Computed values

Task: estimate the DFT-PBEsol result for the (100) surface of Sr2CdSb2 (Cmc21) (7.1 Å film).
Answer: surface ionization energy 3.9 eV

Q: What does DFT-PBEsol give for H₄MgRb₂ (No. 139)?
A: The lattice constant a is 4.112 Å, the lattice constant c is 13.99 Å, the density is 2.797 g/cm³ and the mean distance to the nearest neighbour is 2.261 Å.

Task: estimate the r²SCAN+U result for Mo2(PO4)3 (P-1).
Answer: Curie Weiss temperature 12 K

Q: What does DFT (r2SCAN) give for Ca3La3Sn4 (Amm2)?
A: The volume is 33 Å³ per atom.

Q: What does DFT (r2SCAN) give for EuIr2 (Fd-3m)?
A: The log moment slope with log volume is 0.20 and the hydrostatic bulk modulus is 182 GPa.

Q: What does DFT (r2SCAN) give for Sr3Al2SnO9 (P-3m1)?
A: The nearest neighbours (Al–O) is 1.88 Å, the nearest neighbours (Sn–O) is 2.03 Å and the nearest neighbours (Sr–O) is 2.73 Å.

Q: What does DFT (r2SCAN) give for Ba10(PO4)6S (P-3)?
A: The shear modulus is 30.0 GPa, the Young's modulus is 78.2 GPa, the Poisson ratio is 0.30, the density is 4.68 g/cm³, the hydrostatic bulk modulus is 65.6 GPa and the universal anisotropy index is 0.06.

Task: estimate the SCAN0 result for Mg3PCl3 (Pm-3m).
Answer: calculated smallest direct gap 4.360 eV